Within r²SCAN+rVV10 and HSE06, C₈H₈Br₂CoN₄ (#98) is found to have a highest polar longitudinal frequency of 3219 cm-1.